Formula, Symmetry, Theory, Result
AuIr5S8, F-43m, DFT-r2SCAN, mean vibrational wavenumber of the Au sublattice 69 cm⁻¹; mean vibrational wavenumber of the Ir sublattice 131 cm⁻¹; mean vibrational wavenumber of the S sublattice 312 cm⁻¹
AgCuGa2Se4, I-4, DFT-r2SCAN, mean vibrational wavenumber of the Ag sublattice 81 cm⁻¹; mean vibrational wavenumber of the Cu sublattice 110 cm⁻¹; mean vibrational wavenumber of the Ga sublattice 171 cm⁻¹; mean vibrational wavenumber of the Se sublattice 158 cm⁻¹
orthorhombic lithium thiogallate, -, DFT-r2SCAN, mean vibrational wavenumber of the Li sublattice 336 cm⁻¹; mean vibrational wavenumber of the Ga sublattice 184 cm⁻¹; mean vibrational wavenumber of the S sublattice 253 cm⁻¹
MnRb2Cl6, Fm-3m, r2SCAN+U+rVV10, mean vibrational wavenumber of the Rb sublattice 71 cm⁻¹; mean vibrational wavenumber of the Mn sublattice 256 cm⁻¹; mean vibrational wavenumber of the Cl sublattice 170 cm⁻¹
Mg3MnO8B2, C2/m, r2SCAN+U, mean vibrational wavenumber of the Mg sublattice 334 cm⁻¹; mean vibrational wavenumber of the Mn sublattice 337 cm⁻¹; mean vibrational wavenumber of the B sublattice 901 cm⁻¹; mean vibrational wavenumber of the O sublattice 514 cm⁻¹
ordered Mg0.25Zn0.75Te, I-42m, r2SCAN+rVV10, mean vibrational wavenumber of the Mg sublattice 239 cm⁻¹; mean vibrational wavenumber of the Zn sublattice 137 cm⁻¹; mean vibrational wavenumber of the Te sublattice 111 cm⁻¹
Hf2CrBa3O9, C2/m, r2SCAN+U, mean vibrational wavenumber of the Ba sublattice 113 cm⁻¹; mean vibrational wavenumber of the Cr sublattice 305 cm⁻¹; mean vibrational wavenumber of the Hf sublattice 164 cm⁻¹; mean vibrational wavenumber of the O sublattice 389 cm⁻¹
NiP2S6, C2, r2SCAN+rVV10, mean vibrational wavenumber of the Ni sublattice 219 cm⁻¹; mean vibrational wavenumber of the P sublattice 405 cm⁻¹; mean vibrational wavenumber of the S sublattice 246 cm⁻¹
Sn5S6, C2/m, r2SCAN+rVV10, mean vibrational wavenumber of the Sn sublattice 90 cm⁻¹; mean vibrational wavenumber of the S sublattice 161 cm⁻¹
PtAgTeO6, C2/c, DFT-r2SCAN, average phonon frequency ⟨ω⟩ 370 cm⁻¹; Debye temperature from the first moment of the phonon density of states 710 K; largest gap in the phonon spectrum 135 cm⁻¹; zero-point energy correction 68.9 meV per atom; specific heat at constant volume at 298 K 0.318 J/(g K)
BaLiBS3, P2_1/c, DFT-r2SCAN, mean vibrational wavenumber of the Li sublattice 295 cm⁻¹; mean vibrational wavenumber of the Ba sublattice 76 cm⁻¹; mean vibrational wavenumber of the B sublattice 622 cm⁻¹; mean vibrational wavenumber of the S sublattice 226 cm⁻¹
CaMo2O4, Fd-3m, r2SCAN+U, mean vibrational wavenumber of the Ca sublattice 234 cm⁻¹; mean vibrational wavenumber of the Mo sublattice 213 cm⁻¹; mean vibrational wavenumber of the O sublattice 431 cm⁻¹
AgSCN, C2/c, DFT-r2SCAN, mean vibrational wavenumber of the Ag sublattice 72 cm⁻¹; mean vibrational wavenumber of the C sublattice 744 cm⁻¹; mean vibrational wavenumber of the N sublattice 541 cm⁻¹; mean vibrational wavenumber of the S sublattice 252 cm⁻¹
CaCu3O4, Pm-3n, DFT-r2SCAN, mean vibrational wavenumber of the Ca sublattice 247 cm⁻¹; mean vibrational wavenumber of the Cu sublattice 215 cm⁻¹; mean vibrational wavenumber of the O sublattice 417 cm⁻¹
AlPSe4, P-42c, r2SCAN+rVV10, mean vibrational wavenumber of the Al sublattice 309 cm⁻¹; mean vibrational wavenumber of the P sublattice 373 cm⁻¹; mean vibrational wavenumber of the Se sublattice 137 cm⁻¹
DyKS2, R-3m, r2SCAN+rVV10, mean vibrational wavenumber of the K sublattice 132 cm⁻¹; mean vibrational wavenumber of the Dy sublattice 108 cm⁻¹; mean vibrational wavenumber of the S sublattice 226 cm⁻¹